| Compound | Symmetry | System | Method | Remark | Result | measured |
|---|---|---|---|---|---|---|
| monoclinic LiVO2 | C2/m | evaluated at temperature T = 300 K | r²SCAN+U | - | cubic anharmonicity of the forces at classical thermal amplitudes as a percentage of the harmonic term 16; percentage share of four-phonon interactions in the scattering of heat-conducting phonons 10; off-diagonal contribution to lattice thermal conductivity in percent 3 | - |
| tetragonal Bi2CdO4 | I41/amd | - | r2SCAN meta-GGA | - | formation energy per atom -1.28 eV atom⁻¹ | - |
| monoclinic TaNbPt2S6Se2 | Cm | - | GFN1-xTB (tight binding) | doubtful: it relaxed to a cell whose proportions differ from the given one's by over 8% | DOS near EF (about ±0.4 eV) 0.513 states/eV per atom; maximum zone-centre vibrational frequency of the computational cell 368.6 cm-1 | - |
| tetragonal MgPb3S2SeTe | I4mm | - | GGA-PBEsol | - | electron effective mass 0.20 m_e | - |
| monoclinic Tl2PuSnSe4 | P2/m | - | r²SCAN+rVV10 | - | DOS at the Fermi level (SOC included) 0.47 per eV per atom | - |
| rhombohedral La2CoCrO6 | R-3 | - | PBEsol+SOC | - | maximum spin magnetic moment on a single atom 2.491 Bohr magnetons; largest magnitude of the atomic orbital moment μL 0.022 Bohr magnetons | - |
| monoclinic Mg2Pd4Ag3 | C2/m | - | r2SCAN meta-GGA | - | average interband ε₂ between 800 and 2500 nm 25 | - |
| trigonal HgHfS2 | P3m1 | - | HSE06 hybrid DFT | - | theoretical bandgap energy 0.30 eV | - |
| tetragonal MnFe3Pd12 | P4/mmm | - | r2SCAN meta-GGA | - | density of states at the Fermi level 0.58 per eV per atom | - |
| Cu2InBS4 | I-4 | - | r2SCAN meta-GGA | - | slope of Eg(T) at T = 300 K -0.45 meV/K; zero-point renormalisation (ZPR) of Eg -125 meV; Eg(300 K) − Eg(static lattice) -209 meV; temperature-induced bandgap shift from 0 K to 300 K -84 meV; mean ε∞ 7.70 | - |
| NiP2 | Pnnm | - | r2SCAN meta-GGA | - | reflectivity at 450 nm 56 %; reflectivity at 550 nm 54 %; reflectivity at 633 nm 56 %; reflectivity at 650 nm 55 % | - |
| tetragonal Mg2SeS | P-4m2 | - | r2SCAN meta-GGA | - | maximum directional lattice thermal conductivity at 300 K from the Boltzmann transport equation with r2SCAN 22.05 W/(m K) | - |
| Sc2PdGa9 | P4/mmm | - | r2SCAN meta-GGA | - | worst-axis ρ0λ 21.4 ×10⁻¹⁶ Ω m² | - |
| cubic LaIr2 | Fd-3m | - | r2SCAN meta-GGA | - | temperature coefficient of resistivity at 300 K 0.34 % per K; 77 K resistivity 11 uOhm cm; 8 nm wire resistivity at 300 K along the best of three axes 99 uOhm cm; current-weighted average electron MFP ⟨ℓ⟩ at 300 K 6.4 nm; Drude relaxation time at 300 K 14 fs; Wiedemann–Franz electronic thermal conductivity at 300 K 14 W/(m K) | - |
| tetragonal Fe3Ni12Ge | P4/mmm | - | r2SCAN meta-GGA | metallic, and in good metals electrons carry most of the heat | Pugh's ratio B/G 2.05; P-wave velocity VP 6.23 km/s; shear sound velocity 3.38 km/s; Debye velocity 3.77 km/s; Debye temperature 507 K; theoretical minimum κL 1.5 W/(m K) | - |
| cubic ZrFe4Ir | F-43m | - | r2SCAN meta-GGA | metallic, and in good metals electrons carry most of the heat | Pugh's ratio B/G 2.10; P-wave velocity VP 5.40 km/s; shear sound velocity 2.91 km/s; Debye velocity 3.25 km/s; Debye temperature 405 K; theoretical minimum κL 1.1 W/(m K) | - |
| orthorhombic Sc4AsS3 | Cmmm | - | r2SCAN meta-GGA | - | mean net atomic charge of Sc from Bader analysis 1.65 e; mean net atomic charge of As from Bader analysis -1.80 e; mean net atomic charge of S from Bader analysis -1.59 e | - |
| orthorhombic Ba2FeSbSe5 | Pnma | - | r²SCAN+rVV10 | - | Vzz(Ba) -1.84 ×10²¹ V/m²; ηQ(Ba) 0.71; Ba quadrupolar coupling magnitude 10.5 MHz; highest ν_NQR(Ba) 5.66 MHz; Vzz(Fe) -2.93 ×10²¹ V/m²; ηQ(Fe) 0.77 | - |
| tetragonal MnNi2Au | P4/mmm | - | r2SCAN meta-GGA | - | CIELAB lightness L* 83; CIE a* 1; b* 3; CIELAB chroma C* 3 | - |
| orthorhombic GaTe (gallium telluride) | Fmm2 | - | rev-vdW-DF2 | - | formation energy per atom -0.32 eV atom⁻¹ | GaTe (C2/m): formation enthalpy -78.8 kJ/mol (298 K, calorimetry) |
| orthorhombic V3Sb4 | Fmmm | - | r²SCAN+rVV10 | - | magnetization M 0.00 μB per atom | - |
| triclinic AgCuPuS3 | P-1 | - | r2SCAN meta-GGA | - | N_4d(EF) of Ag in states/(eV·Ag atom) 0.015; N_3d(EF) of Cu in states/(eV·Cu atom) 0.21; N_6d(EF) of Pu in states/(eV·Pu atom) 0.048; N_5f(EF) of Pu in states/(eV·Pu atom) 1.69; N_3p(EF) of S in states/(eV·S atom) 0.10 | - |
| orthorhombic CuMnInSe3 | C2221 | - | r²SCAN+rVV10 | - | modulus of elasticity in shear 19 GPa; E-modulus 52 GPa | - |
| tetragonal SiO2 (silica) | I4/m | - | r2SCAN meta-GGA | - | lowest zone-center optical phonon frequency (negative if imaginary) 241.8 cm-1 | - |